Calculated properties

Formula	Space group	Method	Result
RuCs₄O₄	C2/m	DFT-PBEsol	unit cell volume (18 atoms) 427.4 Å³
Pd₅FeSb	P4/mmm	MACE-MPA-0 (machine-learned potential)	volume of the conventional unit cell 117.4 Å³; number of formula units Z 1; volume per atom 16.78 Å³
Ni₃Co₄TaSi₄	Pm	PET-OMat-S (machine-learned potential)	unit cell volume 139.8 Å³; number of atoms in the cell 12; volume per atom 11.65 Å³
Al₂In₂N₃P	Pmm2	TM	cell volume V 118.6 Å³; number of atoms in the cell 8; volume per atom 14.82 Å³
Ag₄CuMg₃	C222	DFT-PBEsol	cell volume 265.4 Å³; number of formula units Z 2
Ge₂VN₄	P6₃/mmc	DFT-r2SCAN	unit cell volume 157.1 Å³; number of atoms in the cell 14
WPb₃O₆	R3	DFT-r2SCAN	conventional cell volume (hexagonal axes) 477.3 Å³; number of atoms in the cell 30
h-BN	P63/mmc	optB88-vdW	unit cell volume 35.98 Å³; number of atoms in the cell 4
CuRhBa₂	P6₃/mmc	vdW-DF-cx	volume of the unit cell (Z = 2) 266.5 Å³
cubic double perovskite Sr₂MgTeO₆	-	DFT-PBEsol	unit-cell volume 495.5 Å³; number of formula units Z 4
AlZnCuBa	R3m	DFT-HSE06	unit-cell volume (hexagonal axes, 12 atoms) 296.7 Å³
CuCa₇Sr₈O₁₆	P1	DFT-r2SCAN	unit cell volume (Z = 1) 497.0 Å³
4H-SiC	P6₃mc	non-SCC DFTB (tight binding)	cell volume 84.37 Å³; number of atoms in the cell 8
CaRh2	Fd-3m	DFT (LDA)	unit-cell volume (24 atoms) 404.0 Å³
ScAgSTe	P1	DFT-PBE	conventional cell volume 462.4 Å³; number of atoms in the cell 16
Sn3O4	Pccn	DFT-r2SCAN	volume of the conventional unit cell 495.6 Å³; number of atoms in the cell 28